| Crystal | Space group | Theory | Result |
|---|---|---|---|
| SnHgCu₂Te₂Se₂ | C2, #5 | r2SCAN+rVV10 | volume of the conventional unit cell (16 atoms) 430.7 Å³ |
| Ni₂NCl | P4̄m2, #115 | DFT (PBEsol) | volume of the conventional unit cell (Z = 1) 49.70 Å³ |
| Ca₂Na₂NCl₃ | R3̄m, #166 | DFT (r2SCAN) | volume of the conventional unit cell (hexagonal axes, 48 atoms) 963.4 Å³ |
| ordered Cd₀.₅Zn₀.₅Se | R3m, #160 | PET-OMat-S (machine-learned potential) | volume of the conventional unit cell (hexagonal axes, 12 atoms) 320.4 Å³ |